Simulation summary

DFT (LDA) run on SeOI2 (space group Pmmn) finished: cell volume = 217.8 Å³, number of formula units Z = 2, volume per atom = 27.23 Å³
DFT (r2SCAN) run on MgFeIr (space group Imma) finished: cell volume (12 atoms) = 184.1 Å³
DFT (r2SCAN) run on ScSiTe (space group P-3m1) finished: cell volume = 150.4 Å³, number of formula units Z = 2, volume per atom = 25.06 Å³
DFT (r2SCAN) run on Ca5Ni9P7 (space group P-6) finished: cell volume = 323.8 Å³, number of formula units Z = 1, volume per atom = 15.42 Å³
DFT (LDA) run on alpha-quartz GeO2 (space group P3221) finished: cell volume = 115.0 Å³, number of atoms in the cell = 9
r²SCAN-L run on Ca2Pd2Sn (space group Immm) finished: cell volume (10 atoms) = 230.4 Å³
DFT (r2SCAN) run on Na2ZnVO4 (space group P-6m2) finished: cell volume (8 atoms) = 101.1 Å³, volume per atom = 12.63 Å³
PET-OMat-S (machine-learned potential) run on Sc4AgNi2Mg (space group R-3m) finished: cell volume (hexagonal axes) = 443.3 Å³, number of atoms in the cell = 24
SevenNet-l3i5 (machine-learned potential) run on MgAg2SnTe4 (space group I-4) finished: cell volume (Z = 2) = 551.1 Å³, volume per atom = 34.44 Å³
DFT-PBEsol run on calomel (mercurous chloride) finished: cell volume (8 atoms) = 216.2 Å³
hybrid DFT (HSE06) run on Ca3MoO6 (space group P21/c) finished: cell volume (Z = 2) = 255.2 Å³, volume per atom = 12.76 Å³
DFT (LDA) run on Cd2Hg2SeTe3 (space group P3m1) finished: cell volume (8 atoms) = 258.1 Å³, volume per atom = 32.27 Å³
rVV10 run on α-tin selenide (space group Pnma) finished: cell volume (8 atoms) = 230.2 Å³
r²SCAN+rVV10 run on vacancy-ordered double perovskite cesium hexachlorostannate finished: cell volume (Z = 4) = 1088 Å³
DFT (r2SCAN) run on Ba3Fe2TiO9 (space group P3m1) finished: cell volume (15 atoms) = 187.7 Å³, volume per atom = 12.51 Å³
DFT-PBE run on KSn2I5 (space group I4/mcm) finished: cell volume = 1303 Å³, number of atoms in the cell = 32
HSE06+D3(BJ) run on Hf2InN2 (space group P2/m) finished: cell volume = 156.6 Å³, number of formula units Z = 2, volume per atom = 15.66 Å³
DFT-PBE run on rock-salt vanadium nitride finished: cell volume = 70.51 Å³, number of atoms in the cell = 8
DFT-PBE run on La2ScAlO6 (space group P4/mmm) finished: cell volume = 123.6 Å³, number of formula units Z = 1, volume per atom = 12.36 Å³
PET-OMat-S+D3(BJ) (machine-learned potential) run on rhombohedral silver fulminate (AgNCO) finished: cell volume (hexagonal axes) = 1207 Å³, number of formula units Z = 18
DFT-PBEsol run on In3AlN2Sb2 (space group Pmm2) finished: cell volume = 175.3 Å³, number of atoms in the cell = 8
DFT-PBEsol run on Pd5Ni (space group P4/mmm) finished: cell volume (Z = 1) = 83.58 Å³
GFN1-xTB (tight binding) run on GeSi3 (space group P21/m) finished: cell volume = 360.3 Å³, number of formula units Z = 4
optPBE-vdW run on Ta2VRh (space group P4/mmm) finished: cell volume = 63.99 Å³, number of formula units Z = 1
DFT-PBEsol run on Pd3Cu2Sb (space group Cmmm) finished: cell volume (Z = 2) = 174.2 Å³, volume per atom = 14.51 Å³
DFT (LDA) run on CsAsF6 (space group R-3) finished: cell volume (hexagonal axes) = 355.2 Å³, number of atoms in the cell = 24
r²SCAN+rVV10 run on Mg3SiPo (space group R-3m) finished: cell volume (hexagonal axes) = 794.7 Å³, number of formula units Z = 6
hybrid DFT (HSE06) run on AuPd4In (space group Cmmm) (remark: doubtful: it relaxed to a cell whose proportions differ from the given one's by over 8%) finished: cell volume = 193.8 Å³, number of atoms in the cell = 12
SevenNet-l3i5 (machine-learned potential) run on MnNi4Ge6 (space group I-42m) finished: cell volume = 336.3 Å³, number of formula units Z = 2
GFN1-xTB (tight binding) run on Sn2Ge3Si3 (space group Pm) finished: cell volume = 200.4 Å³, number of formula units Z = 1, volume per atom = 25.05 Å³
DFT-PBE run on BaPbTi2O6 (space group Fm-3m) finished: cell volume = 509.5 Å³, number of formula units Z = 4
PET-OMat-S (machine-learned potential) run on In2Sb2AlP5 (space group Cm) (remark: doubtful) finished: cell volume = 521.4 Å³, number of atoms in the cell = 20